Calculated properties

## S1 Se3 Ti2 [#6]
HSE06+D3(BJ) results
cell volume: 118.1 Å³
number of formula units Z: 1

## K2 O6 Ru1 Sb1 [#195]
DFT-r2SCAN results
cell volume (60 atoms): 873.0 Å³

## Ge1 I3 Rb1 [#9]
r2SCAN+rVV10 results
cell volume (Z = 4): 819.4 Å³
volume per atom: 40.97 Å³

## I7 In1 Pb1 Sn1 [#8]
rev-vdW-DF2 results
cell volume: 799.7 Å³
number of formula units Z: 2
volume per atom: 39.98 Å³

## Ag1 Se3 Sn2 [#71]
r2SCAN+rVV10 results
cell volume (Z = 2): 288.1 Å³

## Sc2AlInO6 [Cm]
DFT-PBEsol results
cell volume (20 atoms): 230.9 Å³
volume per atom: 11.54 Å³

## Al3 Pb1 Ta2 [#69]
DFT-r2SCAN results
cell volume (Z = 4): 532.5 Å³

## Fe1 Ni3 [#123]
DFT-PBEsol results
remark: not the ground state
cell volume: 42.30 Å³
number of formula units Z: 1

## O1 Sn1 [#62]
rVV10 results
cell volume: 158.4 Å³
number of atoms in the cell: 8

## V2Pd3 [I4/mmm]
DFT-PBEsol results
cell volume: 137.9 Å³
number of atoms in the cell: 10

## AuAlSnTe4 [C2]
HSE06+D3 results
cell volume (14 atoms): 427.7 Å³

## Ge7Sn2Si [Imm2]
DFT-PBEsol results
cell volume: 495.3 Å³
number of formula units Z: 2
volume per atom: 24.77 Å³

## ilmenite-type MgSiO3
DFT-HSE06 results
cell volume (hexagonal axes): 262.2 Å³
number of formula units Z: 6

## Ca2 Cu1 Ni2 [#71]
DFT-PBEsol results
cell volume (10 atoms): 177.7 Å³

## LaAg2Al3 [P6/mmm]
DFT (LDA) results
cell volume: 113.0 Å³
number of formula units Z: 1
volume per atom: 18.83 Å³

## As1 Ge1 Mg1 Sb1 [#5]
DFT-PBEsol results
cell volume: 442.8 Å³
number of formula units Z: 4

## CsInTe3 [P21/c]
r2SCAN+rVV10 results
cell volume: 845.0 Å³
number of atoms in the cell: 20

## ordered In0.5Al0.5N [#156]
PET-OMat-S (machine-learned potential) results
cell volume (4 atoms): 52.99 Å³

## Ti2AuN [P63/mmc]
DFT-r2SCAN results
cell volume: 106.6 Å³
number of formula units Z: 2

## ordered Hf0.5Zr0.5PtGa2 [#38]
HISS results
cell volume (16 atoms): 264.1 Å³

## Ta3Mg [P4/mmm]
DFT-r2SCAN results
cell volume: 74.21 Å³
number of formula units Z: 1

## Co2 Ru5 [#164]
DFT-r2SCAN results
cell volume: 900.2 Å³
number of formula units Z: 10

## S5 Ta2 [#11]
r2SCAN+rVV10 results
cell volume: 546.8 Å³
number of formula units Z: 4

## Y1 Zn5 [#216]
DFT-r2SCAN results
cell volume (24 atoms): 406.8 Å³